Ir3Ru [P6_3/mmc] / hybrid DFT (HSE06) / density of states within about 0.4 eV of the Fermi level 0.893 states/eV per atom
Y5Sb2 [C2/c] / r2SCAN+rVV10 / energy of formation -0.78 eV per atom
Sb2S3(100) on an YNiSb(110) substrate / r2SCAN+rVV10 with HSE06 band edges / valence offset (film less substrate) -0.86 eV / conduction offset (film less substrate) 0.53 eV
Bi3GaO6 [Cmc2_1] / hybrid DFT (HSE06) / computed band gap 3.80 eV
BaNi [Cmcm] / DFT (r2SCAN) / mean Bader charge (Ba) 0.97 e / mean Bader charge (Ni) -0.97 e
film of YAg(111) on hexagonal BN(0001) / r2SCAN+rVV10 with HSE06 band edges (remark: this method failed a lab check: a barrier's change between two metals on one substrate) / electron barrier 0.77 eV / hole barrier 4.74 eV
GdISi [P-3m1] / r2SCAN+rVV10 / absorption of a small sphere in water (400 to 700 nm) 22 μm²/μm³ / absorption of a small sphere in water (700 to 1350 nm) 9.2 μm²/μm³
AlScSi [I4_1md] / DFT (PBEsol) / energy of formation -0.45 eV per atom